Computed values

We ran DFT (r2SCAN) on Pd4NiTi5 in P4/mmm, No. 123 and found that its magnetic moment is 0.1 μB per atom.